Within r2SCAN, Al<sub>7</sub>Cu<sub>2</sub>Y<sub>2</sub>La (0001) (space group R-3m, #166) (top layer half a layer of Al, then Y) is found to have a mean of the two principal surface stresses (tension positive) of 2.0 N/m.
Within r2SCAN, the (0001) surface of HfCuGa (space group P63/mmc) (ending in half a plane of Hf over CuGa) is found to have a mean of the two principal surface stresses (tension positive) of -0.2 N/m.
AlBiS<sub>3</sub> (001) (space group P2<sub>1</sub>/c, #14) (top layer Bi, then S and S) was studied in r2SCAN+rVV10, where its mean of the two principal surface stresses (tension positive) equals 0.2 N/m.
Within r2SCAN, Ti<sub>3</sub>Ba<sub>2</sub>O<sub>8</sub> (110) (space group C2/m, #12) (top layer O, then O and BaTi) is found to have a mean of the two principal surface stresses (tension positive) of 1.1 N/m.
The (100) surface of jadeite (AlNaSi<sub>2</sub>O<sub>6</sub>) (space group C2/c, #15) (top layer half a layer of NaAl, then O) was studied in r2SCAN, where its mean of the two principal surface stresses (tension positive) equals -3.6 N/m.
Within r2SCAN, Al<sub>5</sub>Zn<sub>3</sub> (001) (space group P4/mmm, #123) (top layer half a layer of Zn, then Zn and Al) is found to have a mean of the two principal surface stresses (tension positive) of -0.2 N/m.
Within r2SCAN+U, CrBa<sub>3</sub>O<sub>5</sub> (100) (space group I4/mcm, #140) (top layer Ba, then 2 O) (remark: The ionisation energy lies outside the usual range, so it may be wrong) is found to have a mean of the two principal surface stresses (tension positive) of 0.5 N/m.
Al<sub>5</sub>Ni<sub>2</sub>Zr (114) (space group I4/mmm, #139) (top layer 2 Al, then Ni) was studied in r2SCAN, where its mean of the two principal surface stresses (tension positive) equals 2.2 N/m.
PdAg<sub>2</sub>O<sub>2</sub> (013) (space group Immm, #71) (top layer O, then Ag) was studied in r2SCAN, where its mean of the two principal surface stresses (tension positive) equals 1.2 N/m.
Within r2SCAN, Ru<sub>3</sub>CoY<sub>2</sub> (10-11) (space group R-3m, #166) (top layer half a layer of Ru, then Y) is found to have a mean of the two principal surface stresses (tension positive) of 3.3 N/m.
stannite SnCdAg<sub>2</sub>Se<sub>4</sub> (102) (top layer SnCdAg2Se4, then SnCdAg2Se4) was studied in r2SCAN+rVV10, where its mean of the two principal surface stresses (tension positive) equals 0.6 N/m.
The (20-1) surface of Sb2Te5 (space group C2/m) (ending in Te over Te and Sb) was studied in r2SCAN+rVV10, where its mean of the two principal surface stresses (tension positive) equals 0.0 N/m.
IrNbGe (100) (space group Pnma, #62) (top layer Nb, then Ir) was studied in r2SCAN, where its mean of the two principal surface stresses (tension positive) equals 0.7 N/m.
Within r2SCAN, α-Sr<sub>2</sub>GeN<sub>2</sub> (110) (top layer Ge, then Sr) is found to have a mean of the two principal surface stresses (tension positive) of 1.3 N/m.
The (011) surface of La3Pd5Si (space group Imma) (ending in half a plane of Pd over LaPd2) was studied in r2SCAN, where its mean of the two principal surface stresses (tension positive) equals 0.6 N/m.
Sc<sub>4</sub>BS<sub>3</sub> (201) (space group Cmmm, #65) (top layer Sc, then Sc<sub>2</sub>BS<sub>3</sub>) was studied in r2SCAN, where its mean of the two principal surface stresses (tension positive) equals 1.7 N/m.
Within r2SCAN+rVV10, Sn<sub>3</sub>MgTe<sub>4</sub> (110) (space group P4/mmm, #123) (top layer Sn3MgTe4, then Sn3MgTe4) is found to have a mean of the two principal surface stresses (tension positive) of -0.2 N/m.
The (110) surface of L12 ZrIr3 (space group Pm-3m) (ending in half a plane of Ir over ZrIr) was studied in r2SCAN, where its mean of the two principal surface stresses (tension positive) equals 2.0 N/m.
ZnGeN<sub>2</sub> (101) (space group I-42d, #122) (top layer half a layer of N, then Zn) was studied in r2SCAN, where its mean of the two principal surface stresses (tension positive) equals 1.0 N/m.
Within r2SCAN, the (100) surface of NaPrTiO4 (space group P4/nmm) (ending in NaPrTiO4 over NaPrTiO4) (remark: 4f levels left out) is found to have a mean of the two principal surface stresses (tension positive) of 0.7 N/m.
Within r2SCAN, ScAgSe<sub>2</sub> (10-12) (space group P-3m1, #164) (top layer Se, then AgSc) is found to have a mean of the two principal surface stresses (tension positive) of -0.1 N/m.
Sn<sub>2</sub>IrCa (100) (space group Cmcm, #63) (top layer Sn2IrCa, then Sn2IrCa) was studied in r2SCAN, where its mean of the two principal surface stresses (tension positive) equals 1.8 N/m.
The (001) surface of DyScSb (space group P4/nmm) (ending in Dy over Sb) was studied in r2SCAN+rVV10, where its mean of the two principal surface stresses (tension positive) equals 0.3 N/m.
Within r2SCAN, the (001) surface of zavaritskite (BiOF) (space group P4/nmm) (ending in F over Bi) is found to have a mean of the two principal surface stresses (tension positive) of 0.3 N/m.
Sn<sub>2</sub>ZnPtBa (100) (space group P4/nmm, #129) (top layer Sn2ZnPtBa, then Sn2ZnPtBa) was studied in r2SCAN, where its mean of the two principal surface stresses (tension positive) equals 1.3 N/m.
Within r2SCAN, the (110) surface of CdRh2O4 (space group Fd-3m) (ending in half a plane of Rh over O) is found to have a mean of the two principal surface stresses (tension positive) of 1.9 N/m.
The (101) surface of BiCuOTe (space group P4/nmm) (ending in Te over CuO) was studied in r2SCAN, where its mean of the two principal surface stresses (tension positive) equals -0.3 N/m.
Ti<sub>4</sub>CN (11-1) (space group P2<sub>1</sub>/c, #14) (top layer Ti, then Ti<sub>2</sub>CN) was studied in r2SCAN, where its mean of the two principal surface stresses (tension positive) equals 1.4 N/m.
Within r2SCAN, alpha-GaAgO<sub>2</sub> (11-20) (top layer GaAgO2, then GaAgO2) is found to have a mean of the two principal surface stresses (tension positive) of 0.9 N/m.
IrNi (100) (space group C2/m, #12) (top layer IrNi, then IrNi) was studied in r2SCAN, where its mean of the two principal surface stresses (tension positive) equals 4.0 N/m.
NbTiSbO<sub>6</sub> (01-1) (space group P-1, #2) (top layer O (out of NbO), then O, O, Nb (out of NbO) and Sb) was studied in r2SCAN, where its mean of the two principal surface stresses (tension positive) equals 0.0 N/m.
CoScC<sub>2</sub> (100) (space group P4/nmm, #129) (top layer CoScC2, then CoScC2) was studied in r2SCAN, where its mean of the two principal surface stresses (tension positive) equals 1.8 N/m.